Calculated properties

r2SCAN meta-GGA predicts that Ti3RuIr2 [P4/mmm] has a modulus of rigidity (G) of 93.9 GPa, an E of 248 GPa, a lateral contraction ratio ν of 0.32, a volumetric mass density of 11.8 g/cm3, a hydrostatic bulk modulus of 233 GPa and an A^U of 0.25.